Simulation summary

At the r2SCAN+SOC level, Rb2K3CuAs2 (space group P63/mmc) shows a r2SCAN gap with the coupling of 0.51 eV. At the r2SCAN+rVV10 level, the (110) surface of BiIn2S4 (space group Imma) (ending in In over S) shows a work function of 4.0 eV.